First-principles data

With r2SCAN meta-GGA, we obtain for Ba2Bi2Mn2O (space group No. 194) a flatness of the crystal's equilibrium form of 1.